With DFT (LDA), we obtain for BCT-zinc oxide a volume of the unit cell of 95.72 Å³ and a number of atoms in the cell of 8.
With PBE+D3(BJ), we obtain for α-platinum dioxide (P63mc) a volume of the unit cell (6 atoms) of 72.31 Å³.
Calculations on IrCa3O6 (Fm-3m) with MACE-MPA-0 (machine-learned potential) yield a volume of the unit cell of 557.1 Å³ and a number of atoms in the cell of 40.
With DFT-r2SCAN, we obtain for NiCuY2 (P4/mmm) a volume of the unit cell of 79.81 Å³ and a number of atoms in the cell of 4.
Calculations on ZnTe (zinc telluride) (P42/mnm) with DFT-PBEsol yield a volume of the unit cell of 235.4 Å³, a number of atoms in the cell of 8 and a volume per atom of 29.43 Å³.
With DFT-PBEsol, we obtain for PbAlAgS4 (C2) a volume of the unit cell (Z = 6) of 984.5 Å³.
With SevenNet-l3i5 (machine-learned potential), we obtain for In3PAs2 (I-4m2) a volume of the unit cell (Z = 2) of 343.2 Å³.
With DFT-PBEsol, we obtain for AgBa2Si (R3m) a volume of the unit cell (hexagonal axes) of 466.7 Å³ and a number of atoms in the cell of 12.
Calculations on indium antimonide-I with PBE+D3 yield a volume of the unit cell of 287.9 Å³ and a number of formula units Z of 4.
Calculations on C49 hafnium disilicide with DFT-PBEsol yield a volume of the unit cell of 190.3 Å³ and a number of atoms in the cell of 12.
With DFT-r2SCAN, we obtain for Au3V (R-3m) a volume of the unit cell (hexagonal axes, Z = 3) of 205.5 Å³ and a volume per atom of 17.13 Å³.
Calculations on L12 In3Sc with r2SCAN+rVV10 yield a volume of the unit cell of 89.74 Å³, a number of formula units Z of 1 and a volume per atom of 22.43 Å³.
With DFT-r2SCAN, we obtain for Zr11Hf24Bi2Ge11O96 (P1) a volume of the unit cell of 1585 Å³ and a number of formula units Z of 1.
With GFN1-xTB (tight binding), we obtain for CuPt-ordered AlGaAs2 a volume of the unit cell (hexagonal axes) of 273.8 Å³ and a number of formula units Z of 3.
Calculations on Cu4CaSrAs4 (P4mm) with DFT-r2SCAN yield a volume of the unit cell (10 atoms) of 181.2 Å³ and a volume per atom of 18.12 Å³.
With HSEsol, we obtain for Zn9Cu2Ca (I41/amd) a volume of the unit cell (Z = 4) of 724.8 Å³.
Calculations on IrBi2O7 (C2/m) with r2SCAN+rVV10 yield a volume of the unit cell (40 atoms) of 539.6 Å³.
Calculations on MnRbSb2 (I4/mmm) with DFT-r2SCAN yield a volume of the unit cell of 529.1 Å³, a number of formula units Z of 4 and a volume per atom of 33.07 Å³.
Calculations on Al2InZr (I-4m2) with DFT-r2SCAN yield a volume of the unit cell (8 atoms) of 151.8 Å³.
With PET-MAD-S 1.6 (machine-learned potential), we obtain for Sn2STe (Pm) a volume of the unit cell of 120.3 Å³, a number of formula units Z of 1 and a volume per atom of 30.08 Å³.
Calculations on In7MgSi4F24 (P-43m) with DFT-r2SCAN yield a volume of the unit cell (36 atoms) of 594.0 Å³.
With LDA+U, we obtain for Heusler ScCu2In (Fm-3m) a volume of the unit cell (Z = 4) of 242.5 Å³.
With DFT-r2SCAN, we obtain for Zn8NbTa3 (P3m1) a volume of the unit cell of 175.1 Å³, a number of formula units Z of 1 and a volume per atom of 14.59 Å³.
Calculations on Zn2NiSr3Sb4 (Pma2) with DFT-r2SCAN yield a volume of the unit cell (Z = 4) of 1091 Å³.
Calculations on Ca5Te4Se (C2/m) with SevenNet-l3i5 (machine-learned potential) yield a volume of the unit cell of 629.1 Å³ and a number of atoms in the cell of 20.
With r2SCAN+rVV10, we obtain for MgAg2SiTe4 (I-4) a volume of the unit cell (16 atoms) of 491.8 Å³.
Calculations on Cs3SbTe3 (R3m) with B3PW91 yield a volume of the unit cell (hexagonal axes, 21 atoms) of 1063 Å³.
Calculations on 1T-HfSe2 (P-3m1) with PBE+D3(BJ) yield a volume of the unit cell (3 atoms) of 72.63 Å³.
With DFT (LDA), we obtain for Co2VSi2 (I4/mmm) a volume of the unit cell of 118.1 Å³ and a number of formula units Z of 2.
Calculations on Ag8CaSr3 (C2) with PET-OMat-S (machine-learned potential) yield a volume of the unit cell of 617.3 Å³ and a number of atoms in the cell of 24.
Calculations on Ga2AgTi (P4/mmm) with optB86b-vdW yield a volume of the unit cell of 63.54 Å³ and a number of atoms in the cell of 4.
Calculations on Sr4Mg4GaSiSn2 (Pm) with r2SCAN+rVV10 yield a volume of the unit cell (Z = 1) of 338.5 Å³.